Computed values

r²SCAN with spin–orbit coupling run on triclinic C₁₆H₁₆O₆ (P1̄) finished: r2SCAN gap with SOC = 3.12 eV
r²SCAN with spin–orbit coupling run on π-yttrium orthoborate finished: r2SCAN gap with SOC = 5.98 eV
r²SCAN with spin–orbit coupling run on monoclinic SrZrO₃ (strontium zirconium trioxide) (C2/m) finished: r2SCAN gap with SOC = 4.33 eV
r²SCAN with spin–orbit coupling run on orthorhombic BiFrLi₂ (Pmmn) finished: r2SCAN gap with SOC = 0.22 eV
r²SCAN with spin–orbit coupling run on SrP2O6 (P21/c) finished: r2SCAN gap with SOC = 6.35 eV [experimental value: SrP2O6 (amorphous): optical gap = 6.8 eV (VUV transmission edge)]
r²SCAN with spin–orbit coupling run on hexagonal Fe₂H₁₃LiMg₄ (P6₃/mmc) finished: r2SCAN gap with SOC = 2.50 eV
r²SCAN with spin–orbit coupling run on Cs2SrI4 (C2/m) finished: r2SCAN gap with SOC = 3.73 eV
r²SCAN with spin–orbit coupling run on triclinic C₂₂H₁₈Ag₄N₄O₈ (P1̄) finished: r2SCAN gap with SOC = 1.87 eV
r²SCAN with spin–orbit coupling run on tetragonal AsBa₂KO (P4/mmm) finished: r2SCAN gap with SOC = 0.68 eV
r²SCAN with spin–orbit coupling run on tetragonal Br₂F₄TiTl₂ (I4/mmm) finished: r2SCAN gap with SOC = 2.38 eV
r²SCAN with spin–orbit coupling run on C10H4Br4N2 (Cc) finished: r2SCAN gap with SOC = 3.39 eV
r²SCAN with spin–orbit coupling run on C5H5F5O2Zn (P-1) finished: r2SCAN gap with SOC = 3.39 eV